First-principles data

formula & space group & functional & result \\
\hline
tetragonal Ni$_2$Si & P4/nmm, tetragonal & DFT-r2SCAN & Ni 3d partial density of states at the Fermi level per eV per Ni atom 0.15; Si 3p partial density of states at the Fermi level per eV per Si atom 0.14 \\
orthorhombic SrAg$_3$Zn$_2$ & Cmcm, orthorhombic & DFT-r2SCAN & Sr 4d partial density of states at the Fermi level per eV per Sr atom 0.65; Ag 4d partial density of states at the Fermi level per eV per Ag atom 0.035; Zn 3d partial density of states at the Fermi level per eV per Zn atom 0.007 \\
orthorhombic YZrCu$_3$ & Cmcm, orthorhombic & DFT-r2SCAN & Y 4d partial density of states at the Fermi level per eV per Y atom 0.87; Zr 4d partial density of states at the Fermi level per eV per Zr atom 1.47; Cu 3d partial density of states at the Fermi level per eV per Cu atom 0.098 \\
hexagonal Sc$_6$PtBi$_2$ & P-62m, hexagonal & DFT-r2SCAN & Sc 3d partial density of states at the Fermi level per eV per Sc atom 0.85; Pt 5d partial density of states at the Fermi level per eV per Pt atom 0.15; Bi 6s partial density of states at the Fermi level per eV per Bi atom 0.008; Bi 6p partial density of states at the Fermi level per eV per Bi atom 0.055 \\
Ba2SrAu6 & P6/mmm & DFT-r2SCAN & Ba 5d partial density of states at the Fermi level per eV per Ba atom 0.36; Sr 4d partial density of states at the Fermi level per eV per Sr atom 0.30; Au 5d partial density of states at the Fermi level per eV per Au atom 0.042 \\
cubic Na$_2$MgIn & F-43m, cubic & DFT-r2SCAN & In 5s partial density of states at the Fermi level per eV per In atom 0.030; In 5p partial density of states at the Fermi level per eV per In atom 1.29 \\
orthorhombic Zr$_2$Cu$_5$Al & Pbam, orthorhombic & DFT-r2SCAN & Zr 4d partial density of states at the Fermi level per eV per Zr atom 1.02; Cu 3d partial density of states at the Fermi level per eV per Cu atom 0.13; Al 3p partial density of states at the Fermi level per eV per Al atom 0.44 \\
MgIn & C2/m & DFT-r2SCAN & In 5s partial density of states at the Fermi level per eV per In atom 0.11; In 5p partial density of states at the Fermi level per eV per In atom 0.45 \\
hexagonal ZrCuIn & P6$_3$mc, hexagonal & DFT-r2SCAN & Zr 4d partial density of states at the Fermi level per eV per Zr atom 0.54; Cu 3d partial density of states at the Fermi level per eV per Cu atom 0.076; In 5s partial density of states at the Fermi level per eV per In atom 0.002; In 5p partial density of states at the Fermi level per eV per In atom 0.13 \\
tetragonal Y$_5$Ni$_2$Pt & I4/mcm, tetragonal & DFT-r2SCAN & Y 4d partial density of states at the Fermi level per eV per Y atom 1.10; Ni 3d partial density of states at the Fermi level per eV per Ni atom 0.46; Pt 5d partial density of states at the Fermi level per eV per Pt atom 0.16 \\
orthorhombic WCrNiIr & Pmmm, orthorhombic & DFT-r2SCAN & W 5d partial density of states at the Fermi level per eV per W atom 0.40; Cr 3d partial density of states at the Fermi level per eV per Cr atom 0.62; Ni 3d partial density of states at the Fermi level per eV per Ni atom 0.30; Ir 5d partial density of states at the Fermi level per eV per Ir atom 0.33 \\
monoclinic TiCrB & C2/m, monoclinic & DFT-r2SCAN & Ti 3d partial density of states at the Fermi level per eV per Ti atom 0.71; Cr 3d partial density of states at the Fermi level per eV per Cr atom 0.72; B 2p partial density of states at the Fermi level per eV per B atom 0.13 \\
Ni8Al & I4/mmm & DFT-r2SCAN & Ni 3d partial density of states at the Fermi level per eV per Ni atom 0.85; Al 3p partial density of states at the Fermi level per eV per Al atom 0.16 \\
PdP4 & P21/c & DFT-r2SCAN & Pd 4d partial density of states at the Fermi level per eV per Pd atom 0.62; P 3p partial density of states at the Fermi level per eV per P atom 0.30 \\
monoclinic W$_2$RhPt$_6$ & C2/m, monoclinic & DFT-r2SCAN & W 5d partial density of states at the Fermi level per eV per W atom 0.83; Rh 4d partial density of states at the Fermi level per eV per Rh atom 0.91; Pt 5d partial density of states at the Fermi level per eV per Pt atom 0.60 \\
tetragonal Sc$_2$Ni$_6$P$_5$ & I4/mmm, tetragonal & DFT-r2SCAN & Sc 3d partial density of states at the Fermi level per eV per Sc atom 0.55; Ni 3d partial density of states at the Fermi level per eV per Ni atom 0.50; P 3p partial density of states at the Fermi level per eV per P atom 0.23 \\
MgIn5 & Cmmm & DFT-r2SCAN & In 5s partial density of states at the Fermi level per eV per In atom 0.14; In 5p partial density of states at the Fermi level per eV per In atom 0.31 \\
tetragonal Au$_4$Zn & I4/m, tetragonal & DFT-r2SCAN & Au 5d partial density of states at the Fermi level per eV per Au atom 0.077; Zn 3d partial density of states at the Fermi level per eV per Zn atom 0.006 \\
tetragonal Nb$_2$Ni$_2$In & P4/mbm, tetragonal & DFT-r2SCAN & Nb 4d partial density of states at the Fermi level per eV per Nb atom 1.01; Ni 3d partial density of states at the Fermi level per eV per Ni atom 0.52; In 5s partial density of states at the Fermi level per eV per In atom 0.026; In 5p partial density of states at the Fermi level per eV per In atom 0.082 \\
hexagonal HoCuPb & P6$_3$/mmc, hexagonal & DFT-r2SCAN & Ho 5d partial density of states at the Fermi level per eV per Ho atom 0.58; Cu 3d partial density of states at the Fermi level per eV per Cu atom 0.082; Pb 6s partial density of states at the Fermi level per eV per Pb atom 0.009; Pb 6p partial density of states at the Fermi level per eV per Pb atom 0.15 \\
FePd5Cu6 & Immm & DFT-r2SCAN & Fe 3d partial density of states at the Fermi level per eV per Fe atom 1.46; Pd 4d partial density of states at the Fermi level per eV per Pd atom 0.31; Cu 3d partial density of states at the Fermi level per eV per Cu atom 0.19 \\
tetragonal Au$_4$InSn$_2$Bi & I4/mmm, tetragonal & DFT-r2SCAN & Au 5d partial density of states at the Fermi level per eV per Au atom 0.079; In 5s partial density of states at the Fermi level per eV per In atom 0.14; In 5p partial density of states at the Fermi level per eV per In atom 0.37; Sn 5s partial density of states at the Fermi level per eV per Sn atom 0.046; Sn 5p partial density of states at the Fermi level per eV per Sn atom 0.60; Bi 6s partial density of states at the Fermi level per eV per Bi atom 0.027 \\
orthorhombic Y$_8$S$_{11}$ & Cmcm, orthorhombic & DFT-r2SCAN & Y 4d partial density of states at the Fermi level per eV per Y atom 0.29; S 3p partial density of states at the Fermi level per eV per S atom 0.024 \\
NiPt2Cu & P4/mmm & DFT-r2SCAN & Ni 3d partial density of states at the Fermi level per eV per Ni atom 1.05; Pt 5d partial density of states at the Fermi level per eV per Pt atom 0.47; Cu 3d partial density of states at the Fermi level per eV per Cu atom 0.27 \\